At the r2SCAN+rVV10 level, OsO4 (#15) shows a number of 5d electrons per osmium atom in filled states of 4.6, a normalized first moment of the occupied Os 5d projected density of states about the VBM of -4.78 eV, a number of 2p electrons per oxygen atom in filled states of 4.5 and a normalized first moment of the occupied O 2p projected density of states about the VBM of -1.84 eV.

According to r2SCAN+rVV10, C7H9NO3 (#14) has a number of 2p electrons per carbon atom in filled states of 2.7, a normalized first moment of the occupied C 2p projected density of states about the VBM of -4.86 eV, a number of 1s electrons per hydrogen atom in filled states of 0.6, a normalized first moment of the occupied H 1s projected density of states about the VBM of -6.72 eV, a number of 2p electrons per oxygen atom in filled states of 4.7 and a normalized first moment of the occupied O 2p projected density of states about the VBM of -3.58 eV.

At the r2SCAN level, LaCu3Si (I4mm) shows a number of 5d electrons per lanthanum atom in filled states of 2.4, an occupied La 5d band center relative to the Fermi level of -2.58 eV, a number of 4f electrons per lanthanum atom in filled states of 0.2, an occupied La 4f band center relative to the Fermi level of -2.10 eV, a number of 3d electrons per copper atom in filled states of 9.7 and an occupied Cu 3d band center relative to the Fermi level of -3.22 eV.

At the r2SCAN level, La5PdGe2 (#55) shows a number of 5d electrons per lanthanum atom in filled states of 2.1, an occupied La 5d band center relative to the Fermi level of -1.58 eV, a number of 4f electrons per lanthanum atom in filled states of 0.1, an occupied La 4f band center relative to the Fermi level of -1.40 eV, a number of 4d electrons per palladium atom in filled states of 9.1 and an occupied Pd 4d band center relative to the Fermi level of -3.78 eV.

According to r2SCAN, HfCoIrGa (#216) has a number of 5d electrons per hafnium atom in filled states of 3.1, an occupied Hf 5d band center relative to the Fermi level of -3.24 eV, a number of 3d electrons per cobalt atom in filled states of 7.8, an occupied Co 3d band center relative to the Fermi level of -2.20 eV, a number of 5d electrons per iridium atom in filled states of 8.0 and an occupied Ir 5d band center relative to the Fermi level of -3.33 eV.

At the r2SCAN+rVV10 level, Rb2ScGaI6 (#148) shows a number of 5p electrons per iodine atom in filled states of 5.4 and a normalized first moment of the occupied I 5p projected density of states about the VBM of -1.81 eV.

At the r2SCAN level, TlBeInF4 (P21/m) shows a number of 5p electrons per indium atom in filled states of 0.7, a normalized first moment of the occupied In 5p projected density of states about the VBM of -4.14 eV, a number of 2p electrons per fluorine atom in filled states of 5.6 and a normalized first moment of the occupied F 2p projected density of states about the VBM of -5.62 eV.

According to r2SCAN+rVV10, CsRbPtS2 (#44) has a number of 5p electrons per cesium atom in filled states of 5.9, a normalized first moment of the occupied Cs 5p projected density of states about the VBM of -8.99 eV, a number of 4p electrons per rubidium atom in filled states of 6.0, a normalized first moment of the occupied Rb 4p projected density of states about the VBM of -11.80 eV, a number of 5d electrons per platinum atom in filled states of 8.7 and a normalized first moment of the occupied Pt 5d projected density of states about the VBM of -2.81 eV.

At the r2SCAN level, Mn3Ge5 (#118) shows a number of 3d electrons per manganese atom in filled states of 5.9, an occupied Mn 3d band center relative to the Fermi level of -2.41 eV, a number of 4s electrons per germanium atom in filled states of 1.5, an occupied Ge 4s band center relative to the Fermi level of -8.53 eV, a number of 4p electrons per germanium atom in filled states of 2.8 and an occupied Ge 4p band center relative to the Fermi level of -3.85 eV.

At the r2SCAN+rVV10 level, KHf2S4 (#10) shows a number of 3p electrons per potassium atom in filled states of 6.0, an occupied K 3p band center relative to the Fermi level of -15.22 eV, a number of 5d electrons per hafnium atom in filled states of 2.8, a number of 3p electrons per sulfur atom in filled states of 4.7 and an occupied S 3p band center relative to the Fermi level of -4.38 eV.

According to r2SCAN, Zr6Ge2Si (#189) has a number of 4d electrons per zirconium atom in filled states of 3.1, an occupied Zr 4d band center relative to the Fermi level of -1.49 eV, a number of 4s electrons per germanium atom in filled states of 1.4, an occupied Ge 4s band center relative to the Fermi level of -8.63 eV, a number of 4p electrons per germanium atom in filled states of 3.1 and an occupied Ge 4p band center relative to the Fermi level of -2.52 eV.

At the r2SCAN level, Ti6Sb2P (#189) shows a number of 3p electrons per phosphorus atom in filled states of 3.8 and an occupied P 3p band center relative to the Fermi level of -4.70 eV.

According to r2SCAN+rVV10, BaPdPtBi2 (#11) has a number of 5p electrons per barium atom in filled states of 6.0, an occupied Ba 5p band center relative to the Fermi level of -13.72 eV, a number of 4d electrons per palladium atom in filled states of 9.4, an occupied Pd 4d band center relative to the Fermi level of -3.03 eV, a number of 5d electrons per platinum atom in filled states of 9.2 and an occupied Pt 5d band center relative to the Fermi level of -3.08 eV.

According to r2SCAN+rVV10, C6H5HgN5S2 (#15) has a number of 5d electrons per mercury atom in filled states of 9.9, a normalized first moment of the occupied Hg 5d projected density of states about the VBM of -5.79 eV, a number of 2p electrons per carbon atom in filled states of 2.4, a normalized first moment of the occupied C 2p projected density of states about the VBM of -4.96 eV, a number of 2p electrons per nitrogen atom in filled states of 3.8 and a normalized first moment of the occupied N 2p projected density of states about the VBM of -3.93 eV.

At the r2SCAN level, TaWNi6 (#25) shows a number of 5d electrons per tantalum atom in filled states of 4.1, an occupied Ta 5d band center relative to the Fermi level of -3.44 eV, a number of 5d electrons per tungsten atom in filled states of 5.1, an occupied W 5d band center relative to the Fermi level of -3.52 eV, a number of 3d electrons per nickel atom in filled states of 8.8 and an occupied Ni 3d band center relative to the Fermi level of -2.35 eV.

At the r2SCAN level, LaOsGeSi (P21/m) shows a number of 4s electrons per germanium atom in filled states of 1.4, an occupied Ge 4s band center relative to the Fermi level of -8.74 eV, a number of 4p electrons per germanium atom in filled states of 2.8, an occupied Ge 4p band center relative to the Fermi level of -2.87 eV, a number of 3p electrons per silicon atom in filled states of 2.6 and an occupied Si 3p band center relative to the Fermi level of -4.14 eV.

At the r2SCAN+rVV10 level, C13H11Cl2NO2S (#2) shows a number of 2p electrons per nitrogen atom in filled states of 3.9, a normalized first moment of the occupied N 2p projected density of states about the VBM of -5.32 eV, a number of 3p electrons per sulfur atom in filled states of 1.6, a normalized first moment of the occupied S 3p projected density of states about the VBM of -7.51 eV, a number of 3p electrons per chlorine atom in filled states of 5.1 and a normalized first moment of the occupied Cl 3p projected density of states about the VBM of -3.05 eV.

According to r2SCAN+rVV10, VN3S2Br2 (#2) has a number of 4p electrons per bromine atom in filled states of 5.4 and a normalized first moment of the occupied Br 4p projected density of states about the VBM of -2.26 eV.

At the r2SCAN level, Sr4RhPd (#15) shows a number of 4d electrons per rhodium atom in filled states of 9.0, an occupied Rh 4d band center relative to the Fermi level of -1.61 eV, a number of 4d electrons per palladium atom in filled states of 9.7 and an occupied Pd 4d band center relative to the Fermi level of -2.63 eV.

At the r2SCAN level, SrCaGaGeN (#11) shows a number of 4p electrons per germanium atom in filled states of 3.6, a normalized first moment of the occupied Ge 4p projected density of states about the VBM of -2.00 eV, a number of 2p electrons per nitrogen atom in filled states of 4.6 and a normalized first moment of the occupied N 2p projected density of states about the VBM of -2.79 eV.

At the r2SCAN level, Nb14SnSb (#65) shows a number of 4d electrons per niobium atom in filled states of 4.3, an occupied Nb 4d band center relative to the Fermi level of -1.75 eV, a number of 5s electrons per tin atom in filled states of 1.2, an occupied Sn 5s band center relative to the Fermi level of -8.48 eV, a number of 5p electrons per tin atom in filled states of 2.8 and an occupied Sn 5p band center relative to the Fermi level of -3.38 eV.

According to r2SCAN+rVV10, La6SnS4 (#63) has a number of 5p electrons per tin atom in filled states of 3.0, an occupied Sn 5p band center relative to the Fermi level of -1.71 eV, a number of 3p electrons per sulfur atom in filled states of 4.4 and an occupied S 3p band center relative to the Fermi level of -4.65 eV.

According to r2SCAN, Ca5Pb3 (#193) has a number of 6s electrons per lead atom in filled states of 1.8, an occupied Pb 6s band center relative to the Fermi level of -8.26 eV, a number of 6p electrons per lead atom in filled states of 4.1 and an occupied Pb 6p band center relative to the Fermi level of -1.33 eV.

At the r2SCAN level, vlodavetsite (Ca2Al(SO4)2ClF2·4H2O) shows a number of 3p electrons per aluminum atom in filled states of 0.6, a normalized first moment of the occupied Al 3p projected density of states about the VBM of -5.15 eV, a number of 1s electrons per hydrogen atom in filled states of 0.4, a normalized first moment of the occupied H 1s projected density of states about the VBM of -7.22 eV, a number of 3p electrons per sulfur atom in filled states of 1.2 and a normalized first moment of the occupied S 3p projected density of states about the VBM of -5.96 eV.

According to r2SCAN+rVV10, C6H7IN2S (P-1) has a number of 2p electrons per carbon atom in filled states of 2.5, a normalized first moment of the occupied C 2p projected density of states about the VBM of -5.98 eV, a number of 1s electrons per hydrogen atom in filled states of 0.6, a normalized first moment of the occupied H 1s projected density of states about the VBM of -7.37 eV, a number of 2p electrons per nitrogen atom in filled states of 3.4 and a normalized first moment of the occupied N 2p projected density of states about the VBM of -6.90 eV.

According to r2SCAN+rVV10, RaGdCuTe3 (#63) has a number of 5d electrons per gadolinium atom in filled states of 2.0, a number of 4f electrons per gadolinium atom in filled states of 7.1, a normalized first moment of the occupied Gd 4f projected density of states about the VBM of -5.43 eV, a number of 3d electrons per copper atom in filled states of 9.8, a normalized first moment of the occupied Cu 3d projected density of states about the VBM of -2.04 eV and a number of 5s electrons per tellurium atom in filled states of 1.8.

According to r2SCAN+rVV10, Sr2NiZn (#160) has a number of 3d electrons per nickel atom in filled states of 9.2, an occupied Ni 3d band center relative to the Fermi level of -1.49 eV, a number of 3d electrons per zinc atom in filled states of 10 and an occupied Zn 3d band center relative to the Fermi level of -7.36 eV.

According to r2SCAN, CeMnAsO (#129) has a number of 5d electrons per cerium atom in filled states of 1.4, a normalized first moment of the occupied Ce 5d projected density of states about the VBM of -4.85 eV, a number of 4f electrons per cerium atom in filled states of 1.2, a normalized first moment of the occupied Ce 4f projected density of states about the VBM of -0.57 eV, a number of 3d electrons per manganese atom in filled states of 5.5 and a normalized first moment of the occupied Mn 3d projected density of states about the VBM of -3.73 eV.

At the r2SCAN level, Ni4Rh4Ga (#139) shows a number of 3d electrons per nickel atom in filled states of 8.8, an occupied Ni 3d band center relative to the Fermi level of -1.93 eV, a number of 4d electrons per rhodium atom in filled states of 8.3, an occupied Rh 4d band center relative to the Fermi level of -2.93 eV, a number of 4s electrons per gallium atom in filled states of 1.2 and an occupied Ga 4s band center relative to the Fermi level of -7.58 eV.

According to r2SCAN, HfPt9Sn2 (#123) has a number of 5p electrons per tin atom in filled states of 2.5 and an occupied Sn 5p band center relative to the Fermi level of -5.44 eV.

According to r2SCAN, Y3Zn2Al (#123) has a number of 4d electrons per yttrium atom in filled states of 2.4, an occupied Y 4d band center relative to the Fermi level of -1.77 eV, a number of 3d electrons per zinc atom in filled states of 9.9, an occupied Zn 3d band center relative to the Fermi level of -7.18 eV, a number of 3p electrons per aluminum atom in filled states of 2.4 and an occupied Al 3p band center relative to the Fermi level of -1.95 eV.

According to r2SCAN, La3RuGe (#6) has a number of 4s electrons per germanium atom in filled states of 1.4, an occupied Ge 4s band center relative to the Fermi level of -7.96 eV, a number of 4p electrons per germanium atom in filled states of 3.0 and an occupied Ge 4p band center relative to the Fermi level of -1.77 eV.